With r2SCAN, we obtain for Rh₃Sn [I4/mmm] a Curie temperature of 167 K, a mean field temperature of 202 K, a Curie Weiss temperature of 202 K and a magnon bandwidth of 153 meV.
Calculations on Na₃NiSiO₄(CO₃) [P2₁/m] with r2SCAN+U yield a Curie temperature of 11 K, a mean field temperature of 32 K, a Curie Weiss temperature of 32 K, a magnon bandwidth of 28 meV, a spin wave stiffness of 16 meV Å² and an exchange stiffness of 0.04 pJ/m.
With r2SCAN+U, we obtain for SrV4O10 [P-1] a Curie temperature of 10 K, a mean field temperature of 23 K, a Curie Weiss temperature of 22 K and a magnon bandwidth of 22 meV.
Calculations on BaPd₂O₄ [I4₁/a] with r2SCAN yield a Curie temperature of 250 K, a mean field temperature of 411 K, a Curie Weiss temperature of 411 K and a magnon bandwidth of 371 meV.
With r2SCAN+U, we obtain for Y2Mo2O7 [I41/a] a Curie temperature of 121 K, a mean field temperature of 184 K, a Curie Weiss temperature of 184 K, a magnon bandwidth of 68 meV, a spin wave stiffness of 104 meV Å² and an exchange stiffness of 1.2 pJ/m. As measured, Y2Mo2O7 (pyrochlore, Fd-3m) has a Curie-Weiss temperature of -200 K (magnetic susceptibility).
Calculations on Hf3Fe2Pd [P4/mmm] with r2SCAN yield a Curie temperature of 578 K, a mean field temperature of 726 K and a Curie Weiss temperature of 726 K.
With r2SCAN+U+rVV10, we obtain for SnVI₄ [C2/m] a Curie temperature of 7.2 K, a mean field temperature of 28 K, a Curie Weiss temperature of 28 K and a magnon bandwidth of 9.8 meV.
With r2SCAN, we obtain for Sc6Ga2C [Fm-3m] a Curie temperature of 48 K, a mean field temperature of 62 K, a Curie Weiss temperature of 59 K and a magnon bandwidth of 310 meV.